compound & space group & theory & result \\
\hline
Ni$_{2}$ZnSn$_{4}$ & R$\bar{3}$m, #166 & PET-OMat-S (machine-learned potential) & unit-cell volume (hexagonal axes, 21 atoms) 421.5 Å³ \\
GaSnTe & C2/m, #12 & HSE06+D3(BJ) & unit cell volume (Z = 4) 369.0 Å³; volume per atom 30.75 Å³ \\
NiAuBi3 & P21/m & rev-vdW-DF2 & unit cell volume 247.7 Å³; number of formula units Z 2; volume per atom 24.77 Å³ \\
Li$_{2}$ZrN$_{2}$ & P$\bar{3}$m1, #164 & DFT-r2SCAN & unit-cell volume 50.65 Å³; number of formula units Z 1; volume per atom 10.13 Å³ \\
L21 ScPt$_{2}$In & - & DFT-r2SCAN & conventional cell volume (16 atoms) 281.9 Å³ \\
C15 LaNi$_{2}$ & Fd$\bar{3}$m, #227 & DFT-r2SCAN & conventional cell volume (Z = 8) 390.2 Å³ \\
Ba$_{2}$GaSbO$_{6}$ & Fm$\bar{3}$m, #225 & r2SCAN+D3(BJ) & volume of the unit cell (Z = 4) 518.4 Å³; volume per atom 12.96 Å³ \\
cubic perovskite TlMnCl$_{3}$ & - & r2SCAN+U+rVV10 & unit-cell volume (Z = 1) 124.2 Å³ \\
Y$_{3}$Rh$_{3}$Ga$_{8}$ & Immm, #71 & DFT-r2SCAN & unit cell volume 499.0 Å³; number of formula units Z 2; volume per atom 17.82 Å³ \\
CsRb4 & C2/m & DFT-r2SCAN & unit cell volume (10 atoms) 996.8 Å³ \\
LaSb$_{2}$O$_{5}$N & Cm, #8 & DFT-HSE06 & cell volume 256.3 Å³; number of atoms in the cell 18; volume per atom 14.24 Å³ \\
TiP-type HfAs & P6$_{3}$/mmc, #194 & MACE-MPA-0 (machine-learned potential) & unit-cell volume (8 atoms) 159.8 Å³ \\
ZrV$_{2}$Ga$_{4}$ & I4/mmm, #139 & DFT-r2SCAN & conventional cell volume (14 atoms) 213.5 Å³ \\
Pd$_{3}$TeSe & R3, #146 & DFT-r2SCAN & volume of the unit cell (hexagonal axes, 15 atoms) 302.1 Å³; volume per atom 20.14 Å³ \\
beta-Ge$_{3}$N$_{4}$ & P6$_{3}$/m, #176 & DFT-PBE & unit-cell volume (14 atoms) 182.3 Å³ \\
Hf$_{2}$Ir$_{2}$BiSb & P$\bar{4}$m2, #115 & DFT-r2SCAN & volume of the unit cell 128.5 Å³; number of formula units Z 1 \\